Simulation summary

Hf3Fe2Ni (space group P4/mmm) / HISS / cell volume (Z = 1): 93.39 Å³ / volume per atom: 15.56 Å³